DFT results

DFT-r2SCAN predicts that orthorhombic In2Ga3As4Sb (Imm2, #44) (remark: doubtful: the gap is so narrow that the bands may be inverted) has a hole mass (harmonic mean over directions) of 0.054 m_e. DFT-PBEsol gives tetragonal AgAlSnSe4 (I-4, #82) a hole mass (harmonic mean over directions) of 0.268 m_e. DFT-PBEsol predicts that Mg2Cd4SeTe5 (P3m1) has a hole mass (harmonic mean over directions) of 0.226 m_e. DFT-PBEsol predicts that triclinic CsRb3Cd4O2S4 (P1, #1) (in the CsRb3Cd4O2Se4 lattice) has a hole mass (harmonic mean over directions) of 0.798 m_e. DFT-r2SCAN gives Cd3HgZn3S7 (R3m) a hole mass (harmonic mean over directions) of 0.455 m_e. optB88-vdW predicts that cubic Ag3NbSe4 (P-43m, #215) has a hole mass (harmonic mean over directions) of 0.671 m_e. DFT-r2SCAN predicts that rhombohedral CdSiBr6 (R-3, #148) (remark: doubtful) has a hole mass (harmonic mean over directions) of 1.415 m_e. DFT-PBEsol predicts that triclinic BaSbO3 (P-1, #2) (remark: doubtful) has a hole mass (harmonic mean over directions) of 0.641 m_e. EV93 gives CaMg2H6 (P4/mmm) a hole mass (harmonic mean over directions) of 0.703 m_e. DFT (LDA) gives triclinic C6H2B2Cl2O4 (P-1, #2) (external pressure of 1 GPa) (remark: doubtful) a hole mass (harmonic mean over directions) of 1.400 m_e. DFT-PBEsol gives monoclinic Li2CdTe2 (P2_1/m, #11) (external pressure of 0.5 GPa) a hole mass (harmonic mean over directions) of 0.339 m_e. rVV10 gives cubic LiScNiSn (F-43m, #216) a hole mass (harmonic mean over directions) of 0.375 m_e, a shear modulus (Hill average) of 61.24 GPa, a Young's modulus (Hill average) of 149.6 GPa, an elastic constant C11 of 147.3 GPa and an elastic constant C12 of 60.74 GPa. DFT-PBEsol gives orthorhombic Pb2ZrSnO6 (Pmm2, #25) (+2% equibiaxial strain in (001)) (remark: doubtful) a hole mass (harmonic mean over directions) of 1.709 m_e. rSCAN gives cubic Ba2AlNbO6 (barium aluminum niobate) (Fm-3m, #225) (remark: doubtful) a hole mass (harmonic mean over directions) of 1.216 m_e. DFT-HSE06 gives cubic SiC2N4 (Pn-3m, #224) (+3% biaxial (001) strain at constant perpendicular cell length) (remark: doubtful) a hole mass (harmonic mean over directions) of 0.889 m_e. r²SCAN+D3(BJ) predicts that tetragonal LiInO2 (lithium indium oxide) (I-42d, #122) has a hole mass (harmonic mean over directions) of 0.915 m_e and a highest zone-centre vibration of the computed cell of 618.4 cm⁻¹. r²SCAN+SOC predicts that monoclinic Rb2PbI4 (C2/m, #12) (remark: doubtful) has a hole mass (harmonic mean over directions) of 1.203 m_e. r²SCAN+D3(BJ) predicts that monoclinic Bi4Sb2SeTe8 (Cm, #8) has a hole mass (harmonic mean over directions) of 0.228 m_e. TASK predicts that cubic LiScNiSi (F-43m, #216) has a hole mass (harmonic mean over directions) of 0.363 m_e. DFT-r2SCAN predicts that α-cadmium diphosphide (-1% equibiaxial strain in (100)) has a hole mass (harmonic mean over directions) of 0.540 m_e, an energy relative to the unstrained cell of 1.595 meV/atom and a mean in-plane stress, positive in tension of -0.986 GPa. optB88-vdW predicts that monoclinic SrZnGa2O5 (C2, #5) (remark: doubtful) has a hole mass (harmonic mean over directions) of 0.758 m_e. DFT-PBEsol gives trigonal Ca2SnS3 (P-3m1, #164) a hole mass (harmonic mean over directions) of 0.405 m_e, a shear modulus (Hill average) of 36.82 GPa, a Young's modulus (Hill average) of 92.05 GPa, an elastic constant C11 of 104.4 GPa and an elastic constant C12 of 31.86 GPa. DFT-PBEsol gives rhombohedral Cs4RbCuSb2 (R-3m, #166) (under uniaxial strain of -1% in the [1-100] direction) (remark: doubtful) a hole mass (harmonic mean over directions) of 0.827 m_e. DFT-r2SCAN predicts that Al3Ga3S6TeSe2 (Cm) has a hole mass (harmonic mean over directions) of 0.751 m_e and an energy of mixing from AlGaS2Se and AlGaS2Te in the Cm structure of 1.34 meV/atom.